{"formula": "NdScGe", "sg": "I4/mmm", "xc": "r2SCAN", "volume [Å3/atom]": 24.8}
{"formula": "NiPd₆Ti", "sg": "P4/mmm", "xc": "r2SCAN", "volume [Å3/atom]": 14.5}